| formula | space group | functional | result |
|---|---|---|---|
| Sc₃ZrPt₂ | Pmc2₁ | r²SCAN | energy above hull 18 meV/atom; cohesive energy 5.85 eV/atom; states at Fermi level 0.86 per eV per atom; unenhanced Sommerfeld coefficient 12.18 mJ/(mol K²); density 8.37 g/cm³; formation energy with spin-orbit coupling -0.997 eV/atom |
| BaB₄Se₇ | Pmn2₁ | r²SCAN | vibrational entropy (50 K) 35 J/(mol K); vibrational entropy (100 K) 108 J/(mol K); vibrational entropy (200 K) 229 J/(mol K); vibrational entropy (298 K) 320 J/(mol K); vibrational entropy (600 K) 506 J/(mol K); vibrational entropy (1000 K) 654 J/(mol K) |